Calculated properties

DFT (r2SCAN) predicts that LaRuSn in C2/m has a colour CIELAB (L*) of 75, a colour CIELAB (a*) of 0.00, a colour CIELAB (b*) of 6 and a colour CIELAB (C*) of 6.
DFT (r2SCAN) predicts that Sc3Rh5B2 in P4/mbm (remark: metallic, and in good metals electrons carry most of the heat) has an electronic thermal conductivity by Wiedemann Franz at 300 K of 44 W/(m K), a bulk over shear modulus of 2.04, a longitudinal sound speed of 6.22 km/s, a transverse sound speed of 3.38 km/s, a mean sound speed of 3.77 km/s, a Debye temperature of 469 K and a minimum lattice thermal conductivity of 1.3 W/(m K).
DFT (r2SCAN) gives Y2ZnGa in P4/mmm a permittivity at 633 nm (ε1) of 2.7 and a permittivity at 633 nm (ε2) of 26.
r2SCAN+U gives Fe4(PO4)3 in C2/c a volume of 11.9 Å³ per atom.
r2SCAN+rVV10 gives C10H14N2O4S in P-1 a calculated least direct gap of 3.35 eV.
PBEsol+DMFT at 600 K with a fixed double counting gives HfTi2N2 in R-3m a magnetic ions' share of the states at the poorer edge of the gap by DMFT, taken as 0 if there is no gap or a wide band sets it of 0.00 %.
DFT (r2SCAN) predicts that LaIn in Cmcm has an electrons per atom (filled shells, In 5p) of 2.1 and a band centre from the Fermi level (filled shells, In 5p) of -1.93 eV.
DFT (r2SCAN) gives Mg8AgZn2 in Immm a shear modulus of 24.0 GPa, a Young's modulus of 61.9 GPa, a Poisson ratio of 0.29, a density of 3.29 g/cm³, a hydrostatic bulk modulus of 48.8 GPa and a universal anisotropy index of 3.8.
WC predicts that GaAl3B2N6 in P3m1 has a hole mass (harmonic mean over directions) of 0.804 m_e.
DFT (r2SCAN) gives MgTa2Rh3Sb3 in Cc a distance to the next valence band of 0.09 eV.
DFT (PBEsol) gives Ti3Ru2Ir in I4/mmm (+2.4% biaxial strain in the (001) plane) a density of states within about 0.4 eV of the Fermi level of 0.871 states/eV per atom, an energy relative to the unstrained cell of 17.94 meV/atom and a mean in-plane stress, positive in tension of 8.808 GPa.
DFT (r2SCAN) predicts that Ba2EuReO6 in I4/m has a field gradient Vzz (Ba) of -4.58 ×10²¹ V/m², a field gradient's asymmetry (Ba) of 0.01, a quadrupole coupling size (Ba) of 26.2 MHz, a highest NQR line (Ba) of 13.1 MHz, a field gradient Vzz (Re) of -1.24 ×10²¹ V/m² and a field gradient's asymmetry (Re) of 0.09.